Simulation summary

Task: estimate the r2SCAN+rVV10 result for CrTa2Te6 in P-1.
Answer: elastic stiffness constant C45 -2.2 GPa, elastic stiffness constant C46 -5.2 GPa and elastic stiffness constant C56 2.1 GPa

Task: estimate the r2SCAN result for the zirconium carbide Zr₄C₃ in C2/m.
Answer: elastic stiffness constant C44 127 GPa, elastic stiffness constant C55 127 GPa, elastic stiffness constant C66 127 GPa, elastic stiffness constant C15 -14.9 GPa, elastic stiffness constant C25 -1.2 GPa and elastic stiffness constant C35 -11.6 GPa

Q: What does r2SCAN give for Ge₂ON₂ in Cc?
A: The elastic stiffness constant C46 is -10.5 GPa.

Task: estimate the r2SCAN+U result for the thallium vanadium oxide TlV₄O₁₀ in P1̄.
Answer: elastic stiffness constant C24 -0.1 GPa, elastic stiffness constant C25 0.1 GPa, elastic stiffness constant C26 -13.2 GPa, elastic stiffness constant C34 0.1 GPa, elastic stiffness constant C35 0.2 GPa and elastic stiffness constant C36 -1.8 GPa

Task: estimate the r2SCAN result for Mg₃Ru₂PtSn₃ intermetallic in P6̄2m.
Answer: elastic stiffness constant C11 213 GPa, elastic stiffness constant C12 85.2 GPa, elastic stiffness constant C13 81.4 GPa, elastic stiffness constant C33 150 GPa and elastic stiffness constant C44 44.8 GPa

Task: estimate the r2SCAN result for Y6ZnAl5 in Cmmm.
Answer: elastic stiffness constant C44 70.7 GPa, elastic stiffness constant C55 71.2 GPa and elastic stiffness constant C66 15.5 GPa

Q: What does r2SCAN+rVV10 give for the indium telluride InTe₅ in Cm?
A: The elastic stiffness constant C11 is 41.4 GPa, the elastic stiffness constant C12 is 38.1 GPa, the elastic stiffness constant C13 is 34.3 GPa, the elastic stiffness constant C22 is 67.3 GPa, the elastic stiffness constant C23 is 50.1 GPa and the elastic stiffness constant C33 is 63.3 GPa.

Task: estimate the r2SCAN result for WRu₃ intermetallic in Imm2.
Answer: elastic stiffness constant C11 544 GPa, elastic stiffness constant C12 206 GPa, elastic stiffness constant C13 227 GPa, elastic stiffness constant C22 629 GPa, elastic stiffness constant C23 195 GPa and elastic stiffness constant C33 562 GPa

Task: estimate the r2SCAN+U result for SnW₃(PO₄)₆ in P1.
Answer: elastic stiffness constant C11 109 GPa, elastic stiffness constant C12 17.4 GPa, elastic stiffness constant C13 46.3 GPa, elastic stiffness constant C22 111 GPa, elastic stiffness constant C23 50.0 GPa and elastic stiffness constant C33 75.6 GPa

Task: estimate the r2SCAN result for the lanthanum yttrium carbide LaYC₄ in C2/m.
Answer: elastic stiffness constant C46 24.4 GPa

Q: What does r2SCAN+rVV10 give for KNa₂SbCl₆ in R3?
A: The elastic stiffness constant C15 is 1.2 GPa.

Task: estimate the r2SCAN+U result for CoTi(SO4)3 in Cc.
Answer: elastic stiffness constant C11 95.6 GPa, elastic stiffness constant C12 28.3 GPa, elastic stiffness constant C13 78.2 GPa, elastic stiffness constant C22 91.5 GPa, elastic stiffness constant C23 72.7 GPa and elastic stiffness constant C33 136 GPa

Q: What does r2SCAN+rVV10 give for Ba2InSnS5 in Cmc21?
A: The elastic stiffness constant C44 is 20.5 GPa, the elastic stiffness constant C55 is 20.9 GPa and the elastic stiffness constant C66 is 29.2 GPa.

Q: What does r2SCAN give for the nickel indium germanide Ni₂InGe in P2₁/m?
A: The elastic stiffness constant C11 is 184 GPa, the elastic stiffness constant C12 is 106 GPa, the elastic stiffness constant C13 is 109 GPa, the elastic stiffness constant C22 is 216 GPa, the elastic stiffness constant C23 is 70.9 GPa and the elastic stiffness constant C33 is 169 GPa.

Task: estimate the r2SCAN+rVV10 result for Ba₄RhCu intermetallic in P2/m.
Answer: elastic stiffness constant C11 14.4 GPa, elastic stiffness constant C12 9.2 GPa, elastic stiffness constant C13 7.6 GPa, elastic stiffness constant C22 27.9 GPa, elastic stiffness constant C23 9.1 GPa and elastic stiffness constant C33 26.3 GPa

Q: What does r2SCAN give for SrAg₂BS₄ in I4̄2m?
A: The elastic stiffness constant C11 is 112 GPa, the elastic stiffness constant C12 is 56.4 GPa, the elastic stiffness constant C13 is 45.0 GPa, the elastic stiffness constant C33 is 76.8 GPa, the elastic stiffness constant C44 is 23.9 GPa and the elastic stiffness constant C66 is 29.2 GPa.